## Y7ZnS5 in Cmcm
DFT (r2SCAN) results
volume: 22.7 Å³ per atom

## LiHfGe (lithium hafnium germanide) in P4/nmm
DFT (r2SCAN) results
volume: 17.1 Å³ per atom

## Zr5C4N in Immm
DFT (r2SCAN) results
volume: 12.9 Å³ per atom

## Cs2YScTe4 (cesium yttrium scandium telluride) in P-3m1
DFT (PBEsol) results
volume: 36.1 Å³ per atom

## Na3WO3F3 in R3
DFT (PBEsol) results
volume: 13.4 Å³ per atom

## RhAl3 intermetallic in Pm-3n
DFT (r2SCAN) results
volume: 14.5 Å³ per atom

## Be3PtTe4 in P42/mmc
r2SCAN+rVV10 results
volume: 23.3 Å³ per atom

## Hf4MoPd intermetallic in P4/mmm
DFT (r2SCAN) results
volume: 19.2 Å³ per atom